compound & space group & case & theory & remark & result \\
\hline
novgorodovaite (Ca2(C2O4)Cl2·2H2O) & - & hydrogen-site vacancy & r2SCAN with HSE06 band edges & - & zero-phonon line energy E_ZPL for capture of an electron by the defect with charge 0 3.37 eV; relaxation energy for electron capture in charge state 0 1.51 eV; average vibrational quantum for electron capture by a centre of charge 0 84 meV; lower-bound Huang-Rhys factor for capture of an electron by the defect with charge 0 18.0; classical barrier for nonradiative electron capture in the 0 charge state 0.57 eV; E_em (radiative e⁻ capture, initial charge 0) 1.86 eV \\
alpha-germanium telluride & R3m, no. 160 & antimony-on-germanium substitution, under the most favorable growth conditions for the defect & r2SCAN+rVV10 with HSE06 band edges & further charges may be stable & formation energy for E_F in the middle of the band gap 0.69 eV \\
Al2SnS4 & Pnna, no. 52 & - & r2SCAN+rVV10 & - & density 3.06 g/cm3; formation energy with respect to competing phases 34 meV atom⁻¹; cohesive energy 4.34 eV atom⁻¹ \\
Ti4GeN3 (10-12) surface & P6_3/mmc, no. 194 & - & r²SCAN & - & γ_surf 1.91 J/m² \\
LiBe5NOF12 (11-1) surface & Cm, no. 8 & - & r2SCAN+rVV10 & may be polar & γ_surf 0.29 J/m² \\
Y3SbO7 & Cmcm, no. 63 & - & r²SCAN & - & electronic contribution to the dielectric constant 3.92; ε_ion 20.6; index of refraction 1.98; birefringence Δn 0.007; sub-gap reflectivity R 0.108; α_el 17.1 Å³ per formula unit \\
TiCo2CuAl2 & Amm2, no. 38 & - & r²SCAN & - & ΔH_f -0.39 eV atom⁻¹ \\
ScRh3Ga2 & P-3m1, no. 164 & - & r²SCAN & - & resistivity × MFP, worst axis 24.1 ×10⁻¹⁶ Ω m² \\
TiAgCuSn & F-43m, no. 216 & - & SCAN & - & average DOS within approximately ±0.2 eV of the Fermi level 0.643 states/eV per atom; average v_F 3.172 10⁵ m/s \\
Y3ZrCu4 & P4/mmm, no. 123 & - & r²SCAN & - & interband imaginary permittivity ε″ at 3 eV 7.3; interband imaginary permittivity ε″ at 5 eV 8.9 \\
K4PbU3O12 & Im-3m, no. 229 & - & r²SCAN & - & compression modulus 105 GPa \\
K2TlUSe4 & P2/m & - & r2SCAN+rVV10 & - & U–Se nearest-neighbor distance 2.67 angstrom; Tl–Se nearest-neighbor distance 3.16 angstrom; K–Se nearest-neighbor distance 3.19 angstrom \\
Hf2AgZn2 & P4/mbm, no. 127 & - & HSE & - & average DOS within approximately ±0.2 eV of the Fermi level 0.454 states/eV per atom \\
FrAmCl6 & R-3m, no. 166 & - & r2SCAN+rVV10 & - & formation energy relative to the convex hull 89 meV atom⁻¹; density 4.39 g/cm3; formation energy per atom including spin-orbit coupling -1.842 eV atom⁻¹ \\
Sc6SiAs2Se3 & C2/m, no. 12 & - & r²SCAN & - & density of states at the Fermi energy 0.32 per eV per atom \\
Ti2Ga contact to Si(111) & - & - & r2SCAN with HSE06 band edges & this method failed its lab check & E_c − E_F at the interface 0.37 eV; E_F − E_v at the interface 0.75 eV \\
EuCoP & P63/mmc & - & r²SCAN & - & compression modulus 90 GPa \\
Ge2ON2 & Cmc2_1, no. 36 & - & r²SCAN & - & elastic tensor component C11 360 GPa; elastic tensor component C12 19.1 GPa; elastic tensor component C13 -0.3 GPa; elastic tensor component C22 139 GPa; elastic tensor component C23 5.1 GPa; elastic tensor component C33 41.8 GPa \\
MoNi & Pmma, no. 51 & [001], [100] shear strain component = +6.75% & GGA-PBEsol & - & lowest zone-center optical phonon frequency (negative if imaginary) 69.31 1/cm \\
Na2Sc2ZrS6 & C2/m, no. 12 & - & r2SCAN shifted to the HSE06 gap & - & calculated optical absorption onset relative to E_g 0.75 eV; optical absorption edge at 10 μm⁻¹ (direct transitions only) 3.22 eV; direct absorption coefficient at 589 nm 0.00 per μm; ideal solar cell efficiency for a 0.5 μm thick absorber with direct absorption only 2.3 % \\
TaRh6Ga5 & Cmmm, no. 65 & - & r²SCAN & - & interband imaginary permittivity ε″ at 3 eV 19; interband imaginary permittivity ε″ at 5 eV 9.5 \\
Sr6Mg7H26 & C2/m, no. 12 & hole-type charge carriers & HSE06 + spin-orbit coupling & - & Seebeck coefficient at 900 K and a carrier concentration of 1e+18 cm⁻³ 706 μV K⁻¹; Seebeck coefficient at 900 K and a carrier concentration of 1e+19 cm⁻³ 508 μV K⁻¹; Seebeck coefficient at 900 K and a carrier concentration of 1e+20 cm⁻³ 309 μV K⁻¹; Seebeck coefficient at 900 K and a carrier concentration of 1e+21 cm⁻³ 106 μV K⁻¹ \\
interface between Ni(001) and HfGeO4(112) (scheelite type) & - & - & r2SCAN+rVV10 with HSE06 band edges & - & E_c − E_F at the interface 2.83 eV \\
K3Ag(SO4)2 & P-3m1, no. 164 & - & HSE & - & calculated direct gap E_g^dir 5.71 eV; calculated E_gap with SO coupling 5.52 eV \\
ordered SnSb0.5As1.5 (01-12) surface & P-3m1, no. 164 & - & r2SCAN+rVV10 & - & γ_surf 0.54 J/m² \\
TiTaZn4 & F-43m, no. 216 & - & r²SCAN & With all its spins parallel, the crystal lies 23 meV per spin above this order in r2SCAN, which is far more than in the model. So its spins don't follow the model, and none of these values can be relied on & Curie–Weiss temperature 135 K \\
potassium uranate & I4/mmm, no. 139 & cobalt-on-uranium substitution & r2SCAN with HSE06 band edges & - & zero-phonon line energy E_ZPL for capture of an electron by the defect with charge -1 2.35 eV; relaxation energy for electron capture in charge state -1 0.90 eV; average vibrational quantum for electron capture by a centre of charge -1 68 meV; E_em (radiative e⁻ capture, initial charge -1) 1.45 eV; PL FWHM (300 K, electron capture, initial charge -1) 0.63 eV \\
CuSbAsO6 & C2/c, no. 15 & - & r2SCAN+U & - & main component V_zz of the EFG tensor at Cu -20.5 ×10²¹ V/m²; electric field gradient asymmetry η at the copper nucleus 0.78; absolute value of the nuclear quadrupole coupling constant of copper 109 MHz; highest nuclear quadrupole resonance frequency of copper 59.9 MHz; main component V_zz of the EFG tensor at Sb 9.47 ×10²¹ V/m²; electric field gradient asymmetry η at the antimony nucleus 0.91 \\
Zr4NbGa3 (101) surface & I4/mcm, no. 140 & d_slab = 9.4 Å & r²SCAN & - & work function 3.68 eV \\
NiHfF6 & Fm-3m & (100) surface, ending in half a plane of F over NiHfF4 & r2SCAN+U & - & magnetic moment within the atomic spheres of the uppermost Ni atoms 1.74 Bohr magnetons \\
spinel MgTi2O4 & - & - & BEEF-vdW & - & average volume per atom 11.2 Å^3/atom \\
Mn3FeAl4 & I4/mmm, no. 139 & double counting: fixed, bands: pbesol, kelvin: 600 & PBEsol+DMFT at 600 K with a fixed double counting, paramagnetic & - & E_g (DMFT, paramagnetic) 0.0 eV; DMFT persistent local moment 2.65 Bohr magnetons; largest equal-time local moment along one axis in DMFT 3.01 Bohr magnetons \\